r²SCAN predicts that Zr3SnC (Cmcm) has a density of states at the Fermi level of 0.48 per eV per atom.
r2SCAN+U gives the (100) surface of MgMo2O5 (Cmcm) (ending in MgMo2O5 over MgMo2O5) a surface energy γ of 0.9 J/m2.
r²SCAN predicts that MgGa2S4 (I-4, no. 82) (remark: signs depend on the cell's orientation) has an electronic contribution to the Pockels coefficient r41 of 1.91 pm/V, an electronic contribution to the Pockels coefficient r63 of 2.01 pm/V, an electronic contribution to the Pockels coefficient r13 of 0.28 pm/V and an electronic contribution to the Pockels coefficient r51 of 0.27 pm/V.
r2SCAN+rVV10 predicts that C32H32ClN4O4Ru2 (I-4, no. 82) has an energy above the ground-state hull of 165 meV/atom, an energy of cohesion of 5.06 eV/atom and a crystal density of 1.79 g/cm³.
r2SCAN+rVV10 gives the (031) surface of As4S3 (Pnma) a surface energy γ of 0.2 J/m2.
r²SCAN gives Rh4CuZn3 (I4/mmm, no. 139) a G-modulus of 74.5 GPa, an elastic modulus of 199 GPa, a negative ratio of transverse to axial strain of 0.33, a crystal density of 10.6 g/cm³, a modulus of hydrostatic compression of 198 GPa and an elastic anisotropy (universal index) of 1.7.
r2SCAN+rVV10 and r2SCAN gives InAlSe3 (Cmc2_1, no. 36) a phonon frequency ω of the mode with the highest Raman intensity of 81 cm-1, a percent area of the most intense Raman band of 28, a scattering efficiency of the most intense Raman band of 2200 ×10⁻⁹ per cm per sr, a Raman scattering efficiency integrated over the whole spectrum of 7700 ×10⁻⁹ per cm per sr and an average electronic contribution to the dielectric constant of 6.73.
r2SCAN+rVV10 with HSE06 band edges gives the Pnma Ni2Si(001)/R-3m YOF(01-12) interface, fit 3 (remark: this method failed a lab check: a barrier's change between two metals on one substrate) an electron injection barrier of 2.29 eV and a hole injection barrier of 4.37 eV.
r²SCAN predicts that Cs2SrPb2Se2S2 (C2/m, no. 12) has a crystal density of 5.170 g/cm³, a mean nearest-neighbor separation of 2.931 Å, a unit cell dimension b of 4.255 Å, a c lattice constant of 8.840 Å, a conventional unit-cell parameter β of 116.2 degrees and a mean bond length between the Pb site and its 3 nearest neighbours of 2.760 Å.
r²SCAN predicts that amorphous W80Si20 (remark: a learned potential made the glass) has a harmonic vibrational heat capacity per unit mass at 500 K of 0.159 J g⁻¹ K⁻¹ and a harmonic vibrational heat capacity per unit mass at 600 K of 0.160 J g⁻¹ K⁻¹.
r²SCAN predicts that SmAuPb (P6_3/mmc, no. 194) has a lead electric field gradient (Vzz) of -5.51 ×10²¹ V/m² and a ηQ(Pb) of 0.00.
r²SCAN predicts that α-quartz BeF2 (P3121) has a Fröhlich α (electrons) of 2.44, a stabilisation energy of the electron polaron of 270 meV, an effective mass of the electron polaron of 1.1 m_e and an average longitudinal optical (LO) phonon energy of 107 meV.
r2SCAN+U predicts that LiGdCu2F8 (I422) has a spontaneous magnetization of 0.41 T.
vdW-DF2 predicts that a (10-10)-oriented surface of ScCuIn (P-62m, no. 189) (6.3 Å thick layer) has a calculated band-gap energy of 0.0 eV.
r²SCAN gives Sc3HfTi2N6 (C2/m) a reflectivity (450 nm) of 17 %, a reflectivity (550 nm) of 14 %, a reflectivity (633 nm) of 44 % and a reflectivity (650 nm) of 53 %.
LAK predicts that ordered Ni4Zn1.5Hg1.5Ge (Amm2, no. 38) has a calculated band-gap energy of 0.0 eV.
r²SCAN predicts that Sr2BiIrO6 (R-3, no. 148) has an energy above the ground-state hull of 52 meV/atom, an energy of cohesion of 4.90 eV/atom, a crystal density of 7.81 g/cm³ and a formation energy with SOC of -1.858 eV/atom.
r²SCAN predicts that CsAu (F-43m, no. 216) has a net spin moment of 0.0 μB per atom.
r2SCAN+rVV10 predicts that SrCdAsI (R-3m) has a strontium electric field gradient (Vzz) of -0.099 ×10²¹ V/m², a ηQ(Sr) of 0.00, a magnitude of the Sr quadrupole coupling constant of 0.727 MHz, a Sr NQR frequency ν_NQR (highest line) of 0.121 MHz, a cadmium electric field gradient (Vzz) of 0.72 ×10²¹ V/m² and a ηQ(Cd) of 0.00.
r²SCAN gives CeMg4N4 (C2/m, no. 12) an energy offset between the first and second valence bands of 0.41 eV.
GGA-PBEsol gives Cu2ZnIn2Se5 (Cm, no. 8) (in the Cu2CdIn2Se5 lattice) a minimum optical phonon frequency ω_min at the Γ point (imaginary modes negative) of 43.26 cm-1.
r²SCAN gives a (101)-oriented surface of ordered Mg0.5Cd0.5 (Pmma, no. 51) (Cd termination above Mg) a WF of 4.0 eV.
r2SCAN shifted to the HSE06 gap gives TlNp(SO4)2 (C2/m, no. 12) a refractive index at 589 nm in a direction 6° from the a axis of 1.67, a refractive index nb at 589 nm of 1.70 and a refractive index (589 nm, nearly ⊥ ab plane) of 1.73.
r²SCAN predicts that Mo2CuGa5 (Cmmm, no. 65) has a reflectivity (450 nm) of 50 %, a reflectivity (550 nm) of 51 %, a reflectivity (633 nm) of 50 % and a reflectivity (650 nm) of 49 %.